Simulation summary

Calculations on tetragonal TiMoGe2 (#99) with r2SCAN yield a conventional cell volume of 62.05 Å³ and a number of formula units Z of 1.
With r2SCAN, we obtain for orthorhombic Ba2Pb2Pa2O11 (#65) a unit cell volume (34 atoms) of 577.3 Å³.
Calculations on rhombohedral In2PSb (#160) with PBEsol yield a unit cell volume (hexagonal axes, 24 atoms) of 715.7 Å³.
With r2SCAN+rVV10, we obtain for rhombohedral Bi2SnTe4 (#166) a conventional cell volume (hexagonal axes) of 715.9 Å³, a number of formula units Z of 3 and a volume per atom of 34.09 Å³.
With r2SCAN, we obtain for monoclinic TiW2O6 (#14) a unit cell volume of 196.6 Å³, a number of formula units Z of 2 and a volume per atom of 10.92 Å³.
With r2SCAN+U, we obtain for cubic MnF3 (#221) a volume of the unit cell of 56.48 Å³, a number of atoms in the cell of 4 and a volume per atom of 14.12 Å³.
With SCAN+rVV10, we obtain for orthorhombic As2Te5 (#43) a unit cell volume (56 atoms) of 2156 Å³.
With r2SCAN+D3(BJ), we obtain for rhombohedral Te2Se (#160) a unit-cell volume (hexagonal axes, Z = 3) of 277.4 Å³ and a volume per atom of 30.82 Å³.